compound & space group & functional & result \\
\hline
trigonal Ba$_{2}$SeH$_{2}$ & P$\bar{3}$m1 & DFT-PBEsol & unit-cell volume 131.1 Å³; number of atoms in the cell 5; volume per atom 26.22 Å³ \\
rhombohedral RuPdCu & R$\bar{3}$m & DFT-r2SCAN & unit-cell volume (hexagonal axes) 242.5 Å³; number of atoms in the cell 18 \\
tetragonal ordered Ge$_{0.125}$Si$_{0.875}$ & P$\bar{4}$m2 & GFN1-xTB (tight binding) & unit-cell volume (8 atoms) 177.9 Å³; volume per atom 22.24 Å³ \\
trigonal SrBi$_{2}$S$_{6}$ & P$\bar{3}$1m & r²SCAN+D3(BJ) & unit-cell volume (Z = 1) 248.2 Å³ \\